DFT results

When yttrium gallium germanide (Y5Ga2Ge2) (Cm) is calculated with hybrid DFT (HSE06), the unit cell volume is 437.9 Å³, the number of formula units Z is 2 and the volume per atom is 24.33 Å³.
When ScCl2 (Fm-3m) is calculated with rev-vdW-DF2, the unit cell volume (12 atoms) is 253.5 Å³.
When HfPdPtAl intermetallic (F-43m) is calculated with DFT (r2SCAN), the unit cell volume is 261.8 Å³ and the number of atoms in the cell is 16.
We ran DFT (r2SCAN) on barium cadmium cobalt oxide (BaCd2CoO5) (I4/mcm) and found that its unit cell volume (Z = 4) is 489.2 Å³.
When CaCuZn3 intermetallic (Cmcm) is calculated with DFT (r2SCAN), the unit cell volume is 358.2 Å³ and the number of formula units Z is 4.
We ran DFT (r2SCAN) on Hf2Rh3Cd intermetallic (P-3m1) and found that its unit cell volume (6 atoms) is 100.0 Å³.
When CuGa3P2Te2 (P-4m2) is calculated with PET-MAD-S 1.6+D3(BJ) (machine-learned potential), the unit cell volume is 185.5 Å³ and the number of formula units Z is 1.
We ran DFT (r2SCAN) on Hg3S2Te (P3m1) and found that its unit cell volume is 174.2 Å³ and its number of formula units Z is 1.
We ran DFT (r2SCAN) on Sc2ZnGa intermetallic (Amm2) and found that its unit cell volume is 154.2 Å³ and its number of atoms in the cell is 8.
We ran DFT (PBEsol) on sodium molybdenum oxide (Na2MoO4) (Fddd) and found that its unit cell volume is 843.9 Å³ and its number of atoms in the cell is 56.
We ran hybrid DFT (HSE06) on barium manganese antimonide (BaMn2Sb2) (I4/mmm) and found that its unit cell volume is 288.9 Å³ and its number of atoms in the cell is 10.
When As2BiK4SbZn4 (I4mm) is calculated with PET-MAD-S 1.6 (machine-learned potential), the unit cell volume (24 atoms) is 647.4 Å³ and the volume per atom is 26.97 Å³.
When NbAl2 (Cmmm) is calculated with DFT (r2SCAN), the unit cell volume (12 atoms) is 193.2 Å³.
When lead tin sulfide (PbSnS2) (R-3m) is calculated with r2SCAN+rVV10, the unit cell volume (hexagonal axes, Z = 3) is 302.4 Å³.
We ran DFT (PBEsol) on URhSn intermetallic (P-62m) and found that its unit cell volume (9 atoms) is 181.9 Å³ and its volume per atom is 20.21 Å³.
When CsGaCr2O8 (P-3m1) is calculated with DFT (r2SCAN), the unit cell volume (12 atoms) is 205.1 Å³ and the volume per atom is 17.09 Å³.
When aluminum titanium nitride (AlTi4N3) (P63/mmc) is calculated with r2SCAN, at 300 K with vibrations, the unit cell volume is 181.9 Å³ and the number of atoms in the cell is 16.
When BrLiOSn (P21/m) is calculated with rev-vdW-DF2, the unit cell volume (8 atoms) is 167.7 Å³.
When Zn4S2SeTe (P-4m2) is calculated with DFT (PBEsol), the unit cell volume is 175.8 Å³, the number of atoms in the cell is 8 and the volume per atom is 21.97 Å³.
When ruthenium aluminum silicide (Ru4AlSi3) (R3) is calculated with DFT (r2SCAN), the unit cell volume (hexagonal axes) is 315.4 Å³, the number of atoms in the cell is 24 and the volume per atom is 13.14 Å³.
We ran DFT (r2SCAN) on sodium iridium silicide (NaIr2Si2) (I4/mmm) and found that its unit cell volume is 162.4 Å³, its number of formula units Z is 2 and its volume per atom is 16.24 Å³.
When aluminum niobium oxide (AlNbO4) (I-4m2) is calculated with DFT (r2SCAN), the unit cell volume (Z = 2) is 136.9 Å³ and the volume per atom is 11.40 Å³.
When LuHfPb intermetallic (P4/nmm) is calculated with DFT (r2SCAN), the unit cell volume is 152.2 Å³, the number of formula units Z is 2 and the volume per atom is 25.36 Å³.
We ran DFT (PBE) on BaH2S2Ti (Pmm2) and found that its unit cell volume is 92.62 Å³ and its number of atoms in the cell is 6.
We ran DFT (PBEsol) on tantalum titanium silicide (TaTiSi4) (Amm2) and found that its unit cell volume (Z = 2) is 171.2 Å³ and its volume per atom is 14.27 Å³.
When wurtzite-derived Mg2N3P is calculated with r2SCAN+rVV10, the unit cell volume (24 atoms) is 257.5 Å³ and the volume per atom is 10.73 Å³.
We ran PET-OMAD-S (machine-learned potential) on Ba3Pb2 intermetallic (P43212) and found that its unit cell volume (Z = 4) is 795.5 Å³.
We ran rVV10 on C12H18Cd2Cl4N6Se2 (P-1) and found that its unit cell volume (44 atoms) is 537.5 Å³ and its volume per atom is 12.22 Å³.
When rock-salt CsI is calculated with DFT (PBEsol), the unit cell volume (8 atoms) is 446.7 Å³.
When Co5Ni3 (Cmmm) is calculated with MACE-MPA-0 (machine-learned potential), the unit cell volume is 175.2 Å³ and the number of formula units Z is 2.
We ran DFT (LDA) on beryllium tin arsenide (BeSnAs2) (R3m) and found that its unit cell volume (hexagonal axes) is 259.4 Å³, its number of formula units Z is 3 and its volume per atom is 21.62 Å³.
When lanthanum iridium osmium oxide (La12Ir5OsO36) (P-1) is calculated with DFT (r2SCAN), the unit cell volume is 791.6 Å³ and the number of formula units Z is 1.